{"formula": "Mg4Pt2Zn", "sg": "R-3m, rhombohedral", "xc": "r²SCAN", "computed energy gap including spin-orbit interaction [eV]": 0.00}
{"formula": "lithium niobate-type zinc metagermanate", "case": "-1% uniaxial deformation along [11-20]", "xc": "r²SCAN", "total (electronic + ionic) dielectric constant": 18}
{"formula": "PdIn", "sg": "Pm-3m, cubic", "experimental value": "band gap = 0 eV (B2, a metal, no gap)", "xc": "GW (G₀W₀@PBE)", "computed bandgap [eV]": 0.0}
{"formula": "P-6m2 WC(10-10) on Fm-3m Pd(111)", "xc": "r2SCAN+rVV10", "W_sep [J/m2]": 4.60, "shortest interatomic distance across the interface [Å]": 1.97, "junction contact potential [eV]": 0.307}
{"formula": "BaLaAgSe2S", "sg": "Cmcm, orthorhombic", "xc": "r2SCAN+rVV10", "volume per atom [Å³/atom]": 27}
{"formula": "BaMg2In4Ga", "sg": "R-3m, rhombohedral", "xc": "r²SCAN", "bare conduction-electron plasma energy Ep [eV]": 5.32, "minimum Drude plasma frequency over polarization directions [eV]": 2.76, "lowest plasmon energy [eV]": 10.63, "−ε1/ε2 at 633 nm": 0.67, "αs (opaque sample) [%]": 25, "visible light transmittance of a 10 nm film [%]": 17}
{"formula": "HgIn2Ga2As4S", "sg": "R3m", "xc": "r2SCAN+rVV10", "total magnetic moment per atom [μB/atom]": 0.0}
{"formula": "SrV2H6", "sg": "P6/mmm", "xc": "r²SCAN", "volume per atom [Å³/atom]": 10}
{"formula": "Ag2HgSnTe2S2", "sg": "C2, monoclinic", "case": "holes", "xc": "HSE06 + spin-orbit coupling", "maximum PF/τ at room temperature with a Seebeck coefficient of at least 100 μV/K in magnitude [×10¹⁰ W/(m K² s)]": 6.4}
{"formula": "KNd(SO4)2", "sg": "P-1, triclinic", "xc": "r²SCAN", "average QTAIM charge of K [e]": 0.90, "average QTAIM charge of Nd [e]": 2.39, "average QTAIM charge of S [e]": 4.09, "average QTAIM charge of O [e]": -1.43}
{"formula": "monazite-type terbium orthophosphate", "xc": "r²SCAN", "remark": "4f levels left out", "energy above the ground-state hull [meV per atom]": 29, "density [g cm⁻³]": 6.16}
{"formula": "Ti4Nb4Mo", "sg": "I4/mmm", "xc": "r²SCAN", "main component Vzz of the EFG tensor at Ti [×10²¹ V/m²]": -0.50, "ηQ(Ti)": 0.14, "Ti NQCC (absolute value) [MHz]": 3.01, "position of the highest-frequency peak in the titanium NQR spectrum [MHz]": 0.643, "main component Vzz of the EFG tensor at Nb [×10²¹ V/m²]": 3.48, "ηQ(Nb)": 0.12}
{"formula": "BaCu2O4", "sg": "I41/a, tetragonal", "case": "electron transport", "xc": "HSE06 + spin-orbit coupling", "remark": "The electrons are so heavy that they may hop rather than move in bands, which the calculation assumes", "thermoelectric power (TEP) at 600 K with doping of 1e+18 per cubic centimetre [uV/K]": -861, "thermoelectric power (TEP) at 600 K with doping of 1e+19 per cubic centimetre [uV/K]": -663, "thermoelectric power (TEP) at 600 K with doping of 1e+20 per cubic centimetre [uV/K]": -464, "thermoelectric power (TEP) at 600 K with doping of 1e+21 per cubic centimetre [uV/K]": -264}
{"formula": "HgAl2Se3", "sg": "C2/m, monoclinic", "xc": "r2SCAN+rVV10", "Al–Se nearest-neighbor distance [Å]": 2.36, "Hg–Al nearest-neighbor distance [Å]": 2.69}
{"formula": "Y3Ga3AlGe2", "sg": "P-62m, hexagonal", "xc": "r²SCAN", "main component Vzz of the EFG tensor at Y [×10²¹ V/m²]": 4.24, "ηQ(Y)": 0.34, "main component Vzz of the EFG tensor at Ga [×10²¹ V/m²]": -3.93, "ηQ(Ga)": 0.03, "Ga NQCC (absolute value) [MHz]": 16.3, "position of the highest-frequency peak in the gallium NQR spectrum [MHz]": 8.14}
{"formula": "Pt3Ag", "sg": "R-3m, rhombohedral", "xc": "r²SCAN", "total magnetic moment per atom [μB/atom]": 0.0}